Experimentally, NaCrSe2 (R-3m) at ambient pressure has an ordered moment of 2.36 μB (for Cr, powder neutron diffraction). NaCrSe2 (P-3m1) (at 3 GPa) was studied in HSE06, where its max. atomic spin moment ms equals 3.121 Bohr magnetons.
The (010) face of TiMn2Se4 (Cm) (film 7.0 angstroms in thickness) was studied in r2SCAN, where its max. atomic spin moment ms equals 4.519 Bohr magnetons.
V3Ca2O8 (C2/m) ((001) in-plane biaxial strain of +0.75%) was studied in HSE06, where its max. atomic spin moment ms equals 0.851 Bohr magnetons, its ΔE vs. the undeformed cell equals 0.756 meV per atom and its half-trace of the in-plane stress tensor (compression negative) equals 1.308 GPa.
A (11-20) film of LiCrSe2 (about 7 Å thick ({110} on the underlying cubic axes)) was studied in WC, where its max. atomic spin moment ms equals 3.099 Bohr magnetons.
Within HSE06, CrZn2S4 (Fmm2) is found to have a max. atomic spin moment ms of 2.226 Bohr magnetons.
Within LDA, BiInVF6 (P3) is found to have a max. atomic spin moment ms of 2.939 Bohr magnetons.
Fe2CuIO6 (R3) was studied in PBEsol, where its max. atomic spin moment ms equals 3.480 Bohr magnetons.
Within LDA, IrF4 (Fdd2) (at 5 GPa) (remark: doubtful: the smearing may have much effect on the result) is found to have a max. atomic spin moment ms of 0.681 Bohr magnetons.